Computed values

Q: What does r2SCAN give for AlCo6Fe5 (space group P-3m1)?
A: The ρ is 7.98 g/cm3, the energy above the convex hull of competing phases is -3 meV per atom, the cohesive energy E_c is 4.89 eV per atom and the electronic DOS g(E_F) is 0.19 per eV per atom.

Q: What does r2SCAN+rVV10 give for a cubic CuI(110)/chalcopyrite CuAlTe2(110) junction (remark: not checked against measurements)?
A: The valence band discontinuity ΔE_v (positive if higher in CuI) is -0.10 eV and the conduction band discontinuity ΔE_c (positive if higher in CuI) is -0.13 eV.

Q: What does TPSS give for BTa (space group Fm-3m)?
A: The near-Fermi-level density of states (DOS, window half-width ≈ 0.2 eV) is 0.184 states/eV per atom and the mean carrier speed at the Fermi energy is 6.248 10⁵ m/s.

Task: estimate the r2SCAN+rVV10 with HSE06 band edges result for a native Te interstitial in Ba2OTe (space group P4/nmm).
Answer: number of unpaired spins in charge state +2 0.00, number of unpaired spins in charge state +1 1, number of unpaired spins in charge state 0 0.00, number of unpaired spins in charge state -1 1 and number of unpaired spins in charge state -2 0.00

Task: estimate the MS0 result for Au2PbSe4Si (space group I222).
Answer: harmonic average of the effective mass of holes over crystal directions 0.810 m_e

Q: What does r2SCAN give for Ca3Ga3Ge2Ir (space group P-62m)?
A: The occupation n_5d per Ir atom is 8.3, the DOS-weighted average of E − E_F over occupied Ir 5d states is -2.16 eV, the occupation n_4s per Ga atom is 1.2, the DOS-weighted average of E − E_F over occupied Ga 4s states is -6.40 eV, the occupation n_4p per Ga atom is 2.3 and the DOS-weighted average of E − E_F over occupied Ga 4p states is -3.19 eV.

Task: estimate the PBEsol result for AgCMnSc2 (space group P4/mmm) ([001] axis strained uniaxially by +0.5%).
Answer: near-Fermi-level density of states (DOS, window half-width ≈ 0.4 eV) 0.721 states/eV per atom, maximum zone-centre phonon frequency ω_max of the modelled cell 734.2 1/cm, maximum local spin moment 2.124 μB, E_strain 0.213 meV per atom and axial stress under uniaxial loading (tensile positive) 1.173 GPa

Task: estimate the r2SCAN+U+rVV10 result for Cl8CsNaV2 (space group R-3).
Answer: distance to the convex hull 82 meV per atom and ρ 2.67 g/cm3

Task: estimate the WC result for CdHgSeTe (space group Pmm2).
Answer: average volume per atom 31.7 A^3/atom

Task: estimate the r2SCAN result for Ba3Ga2Ge2 (space group C2/m).
Answer: bare intraband plasma frequency ħω_p 2.06 eV, smallest principal value of unscreened ħω_p 1.48 eV, first (lowest) plasmon energy 10.47 eV, total solar absorptance of an opaque surface 57 %, visible transmittance T_vis at a film thickness of 10 nm 32 % and spectral width of the hyperbolic regime 0.00 eV

Task: estimate the PBEsol result for the (101) surface of MnP-type PtGe (space group Pnma).
Answer: surface energy 1.25 J m-2

Q: What does r2SCAN+rVV10 give for Cs2CuPS4 (space group Fddd)?
A: The distance to the convex hull is 43 meV per atom, the cohesive energy E_c is 3.61 eV per atom and the ρ is 3.56 g/cm3.

Task: estimate the r2SCAN result for Ba7Sr5Mo4N16 (space group P21).
Answer: VB1–VB2 splitting 0.00 eV

Task: estimate the r2SCAN result for AlAu3Sn (space group C2/m).
Answer: ρλ along the worst axis 18.0 ×10⁻¹⁶ Ω m²

Task: estimate the HSE06 result for HfN6Zr5 (space group P4/mmm).
Answer: ΔE_f -1.84 eV per atom

Q: What does r2SCAN+U+rVV10 give for NiCo2O6 (space group Cmce)?
A: The m_e*[100] is 1.4 m_e, the electron effective mass along b is 1.5 m_e and the electron effective mass along c is 12 m_e.

Task: estimate the r2SCAN + spin-orbit coupling result for BeGa2I4 (space group Cm).
Answer: r2SCAN band gap with spin-orbit coupling 2.30 eV

Q: What does r2SCAN give for Ge2NiRuY (space group I-4m2)?
A: The Y-4d N(E_F) per eV per Y atom is 0.56, the Ni-3d N(E_F) per eV per Ni atom is 0.43, the Ru-4d N(E_F) per eV per Ru atom is 0.69, the Ge-4s N(E_F) per eV per Ge atom is 0.026 and the Ge-4p N(E_F) per eV per Ge atom is 0.19.

Task: estimate the r2SCAN result for BiIn8 (space group I4/mmm).
Answer: occupation n_6p per Bi atom 3.0 and DOS-weighted average of E − E_F over occupied Bi 6p states -2.85 eV

Q: What does r2SCAN give for FePd3 (space group I4/mmm)?
A: The density of electronic states at ε_F is 0.46 per eV per atom.

Task: estimate the r2SCAN result for MAX-phase GaNTi2 (at 300 kelvin) (remark: metallic, and in good metals electrons carry most of the heat; the lattice part leaves out scattering by electrons, so may be too high).
Answer: κ_el at room temperature from the Wiedemann–Franz relation 33 W/(m·K), lattice heat conductivity 18 W/(m·K), isotopically pure lattice thermal conductivity 19 W/(m·K), κ_lat (grain size 100 nm) 10 W/(m·K), lattice heat diffusivity 6.9 mm²/s, C_V per unit volume 2.60 MJ/(m³ K) and anharmonic linewidth/frequency (heat-capacity-weighted, %) 0.73

Q: What does r2SCAN give for GaPd4Sc3 (space group P4/mmm)?
A: The σ_abs/V for a small spherical nanoparticle in water at λ = 400–700 nm is 27 μm²/μm³ and the σ_abs/V for a small spherical nanoparticle in water at λ = 700–1350 nm is 5.2 μm²/μm³.

Task: estimate the r2SCAN result for Pr2Co2Al (space group C2/c).
Answer: density of electronic states at ε_F 0.74 per eV per atom

Q: What does r2SCAN+rVV10 give for HfTe5 (space group Cmcm) (at 300 kelvin)?
A: The median heat-carrier speed in the most thermally conductive direction is 1.3 km s⁻¹ and the median heat-carrier lifetime in the most thermally conductive direction is 9.6 ps.